Simulation summary

When Cu$_3$Hf$_5$ (space group P4/mmm) is calculated with r²SCAN, the mean Bader basin volume (Hf) is 17.4 Å³ and the mean Bader basin volume (Cu) is 18.5 Å³.
When Pd$_5$Mg$_2$GeSi$_2$ (space group P4/mbm) is calculated with r²SCAN, the mean Bader charge (Mg) is 1.64 e, the mean Bader charge (Pd) is -0.86 e, the mean Bader charge (Ge) is 0.14 e and the mean Bader charge (Si) is 0.44 e.
We ran r²SCAN on Al$_2$InAg$_2$ (space group P4/mbm) and found that its states at the Fermi level is 0.28 per eV per atom.
We ran r2SCAN with spin–orbit coupling on holes in Li2TaO3 (space group C2/m) (remark: The undoped crystal's own electrons and holes change the coefficient by 10 μV/K or more up to 10¹⁸ per cm³ at 600 K and up to 10¹⁹ at 900 K, and the second set's often at heavier doping and lower temperature too. Those values hang on the gap, and on giving electrons and holes the same relaxation time. r2SCAN usually makes a gap too narrow. HSE06 gives these bands a gap of 1.46 eV) and found that its highest power factor over relaxation time (300 K) is 7.8 ×10¹⁰ W/(m K² s), its highest power factor over relaxation time (600 K) is 21 ×10¹⁰ W/(m K² s) and its highest power factor over relaxation time (900 K) is 31 ×10¹⁰ W/(m K² s).
When Cd$_2$Fr$_2$S$_3$ (space group C2/m) is calculated with r2SCAN+rVV10 shifted to the HSE06 gap, the refractive index at long wavelengths is 2.16, the electronic permittivity is 4.66, the refractive index at 589 nm is 2.30, the birefringence at long wavelengths is 0.071, the birefringence at 589 nm is 0.097 and the onset of direct absorption at 1 per μm is 2.41 eV.
We ran r2SCAN+rVV10 with HSE06 band edges on antisite S on the Se sublattice in bulk Janus 3R-MoSeS (in the growth regime where the defect forms most readily) and found that its formation energy with Fermi level at valence band top (charge 0) is -0.05 eV.
We ran PET-OMAD-S (machine-learned potential) on Al$_3$Au$_2$Y (space group P6/mmm) (remark: without LO-TO splitting) and found that its highest zone-center phonon frequency is 421 cm⁻¹.
When GaLaTe$_2$ (space group R$\bar{3}$m) is calculated with r²SCAN, the shear modulus is 19 GPa and the Young's modulus is 47 GPa.
When PuSr$_2$O$_4$ (space group Pbam) is calculated with r²SCAN, the energy above hull is 0.0 meV/atom, the cohesive energy is 5.87 eV/atom, the density is 7.10 g/cm³ and the formation energy with spin-orbit coupling is -3.296 eV/atom.
We ran r²SCAN on BiGa$_2$AlB$_4$O$_{12}$ (space group C2) and found that its lattice thermal conductivity along a at 300 K by the Boltzmann equation in r2SCAN is 6.22 W/(m K), its lattice thermal conductivity along b at 300 K by the Boltzmann equation in r2SCAN is 6.31 W/(m K), its lattice thermal conductivity along c at 300 K by the Boltzmann equation in r2SCAN is 6.33 W/(m K), its free path beyond which half of the heat is carried at 300 K by the Boltzmann equation in r2SCAN is 20.2 nm, its mean lattice thermal conductivity with one isotope of each element at 300 K by the Boltzmann equation in r2SCAN is 6.33 W/(m K) and its share of the heat-carrying phonons' scattering that is by four-phonon collisions at 300 K by the Boltzmann equation in r2SCAN is 6.1 %.
We ran r²SCAN on UReB4 (space group P2/m) and found that its density is 12.54 g/cm³, its energy above competing phases is 77 meV/atom, its cohesive energy is 6.80 eV/atom and its states at Fermi level is 0.39 per eV per atom.
When P6/mmm TaB2(0001) on F-43m VFeSb(110) is calculated with r2SCAN+rVV10 (remark: this method failed a lab check: work of separation), the work of separation is 4.37 J/m².